Simulation summary

## MnCuAs in Pnma, #62, magnesium interstitial (Mg(i))
r²SCAN results
remark: may include the filling of a band, with the framework broken
binding energy (BE) of one additional Mg atom: -1.85 eV